First-principles data

| formula | functional | conduction band lineup (PtSTe measured from Mo0.25W0.75S2) [eV] |
|---|---|---|
| bilayer with PtSTe on top of Mo0.25W0.75S2 | r2SCAN+rVV10 with HSE06 band edges | 0.106 |